- wurtzite GaN (P63mc), Ge on Ga's site next to P on N's site: DFT (r2SCAN) binding energy for Ge_Ga^{+1} + P_N^{0} → (Ge_Ga-P_N)^{+1} (energy released on pairing) 0.14 eV
- m-ZrO2, fluorine–chlorine complex (F_i–Cl_O): DFT (r2SCAN) (remark: F_i(+1) can rearrange into a lower defect; F_i can rearrange into a lower defect) binding energy for Cl_O^{+1} + F_i^{+1} → (Cl_O-F_i)^{+2} (energy released on pairing) 1.52 eV
- Ge, oxygen–bismuth complex (O_i–Bi_Ge): DFT (r2SCAN) binding energy for Bi_Ge^{+1} + O_i^{0} → (Bi_Ge-O_i)^{+1} (energy released on pairing) -0.03 eV
- α-Al2O3 (R-3c), C on Al's site next to Hf on Al's site: hybrid DFT (HSE06) (remark: C_Al–Hf_Al(0) has rearranged away from the named sites) binding energy for C_Al^{-1} + Hf_Al^{+1} → (C_Al-Hf_Al)^{0} (energy released on pairing) 1.98 eV
- ordered Hf0.5Zr0.5O2 (#7), tantalum–strontium complex (Ta_Hf–Sr_Hf), an ordered alloy: PBE0 (remark: the host may rearrange around Sr_Hf–Ta_Hf(+1)) binding energy for Sr_Hf^{0} + Ta_Hf^{+1} → (Sr_Hf-Ta_Hf)^{+1} (energy released on pairing) 0.26 eV
- monoclinic HfO2 (P21/c), C on O's site next to Sr on Hf's site: hybrid DFT (HSE06) (remark: C_O–Sr_Hf(+4) may not be converged; the host may rearrange around C_O(+6); C_O(+6) may not be converged; the host may rearrange around Sr_Hf(+2)) binding energy for Fermi level at the host's own trapped hole's level (energy released on pairing) 0.40 eV
- MgO, titanium–fluorine complex (Ti_Mg–F_O): PBE0 binding energy for F_O^{+1} + Ti_Mg^{+2} → (F_O-Ti_Mg)^{+3} (energy released on pairing) -1.21 eV, binding energy for F_O^{+1} + Ti_Mg^{+1} → (F_O-Ti_Mg)^{+2} (energy released on pairing) -0.70 eV, binding energy for F_O^{+1} + Ti_Mg^{0} → (F_O-Ti_Mg)^{+1} (energy released on pairing) 0.01 eV
- beta-Si3N4, hafnium–carbon complex (Hf_Si–C_Si): hybrid DFT (HSE06) binding energy for C_Si^{+1} + Hf_Si^{0} → (C_Si-Hf_Si)^{+1} (energy released on pairing) 1.05 eV, binding energy for C_Si^{0} + Hf_Si^{0} → (C_Si-Hf_Si)^{0} (energy released on pairing) 0.78 eV, binding energy for C_Si^{-1} + Hf_Si^{0} → (C_Si-Hf_Si)^{-1} (energy released on pairing) 1.59 eV, binding energy for C_Si^{-2} + Hf_Si^{0} → (C_Si-Hf_Si)^{-2} (energy released on pairing) 1.88 eV, binding energy for C_Si^{-2} + Hf_Si^{-1} → (C_Si-Hf_Si)^{-3} (energy released on pairing) 1.93 eV
- beta-Ga2O3 (#12), lithium–calcium complex (Li_i–Ca_Ga): DFT (r2SCAN) binding energy for Ca_Ga^{0} + Li_i^{+1} → (Ca_Ga-Li_i)^{+1} (energy released on pairing) 0.29 eV, binding energy for Ca_Ga^{-1} + Li_i^{+1} → (Ca_Ga-Li_i)^{0} (energy released on pairing) 0.56 eV
- Si, selenium–aluminum complex (Se_Si–Al_Si): hybrid DFT (HSE06) binding energy for Al_Si^{-1} + Se_Si^{+2} → (Al_Si-Se_Si)^{+1} (energy released on pairing) 1.50 eV, binding energy for Al_Si^{-1} + Se_Si^{+1} → (Al_Si-Se_Si)^{0} (energy released on pairing) 1.11 eV
- 4H-SiC, chlorine–boron complex (Cl_C–B_C): hybrid DFT (HSE06) binding energy for B_C^{-1} + Cl_C^{+3} → (B_C-Cl_C)^{+2} (energy released on pairing) 1.46 eV, binding energy for B_C^{-1} + Cl_C^{+2} → (B_C-Cl_C)^{+1} (energy released on pairing) 1.10 eV, binding energy for B_C^{-1} + Cl_C^{+1} → (B_C-Cl_C)^{0} (energy released on pairing) 0.81 eV, binding energy for B_C^{-1} + Cl_C^{0} → (B_C-Cl_C)^{-1} (energy released on pairing) 0.42 eV, binding energy for B_C^{-1} + Cl_C^{-1} → (B_C-Cl_C)^{-2} (energy released on pairing) 0.13 eV
- α-quartz SiO2, fluorine–boron complex (F_i–B_Si): PBE0 (remark: B_Si–F_i(-2) is lower with its parts further apart; B_Si–F_i can rearrange into a lower defect; F_i can rearrange into a lower defect) binding energy for B_Si^{-1} + F_i^{-1} → (B_Si-F_i)^{-2} (energy released on pairing) -1.48 eV
- wurtzite AlN (P63mc), Be on Al's site next to S on N's site: PBE0 binding energy for Be_Al^{0} + S_N^{+1} → (Be_Al-S_N)^{+1} (energy released on pairing) 0.77 eV, binding energy for Be_Al^{-1} + S_N^{+1} → (Be_Al-S_N)^{0} (energy released on pairing) 1.48 eV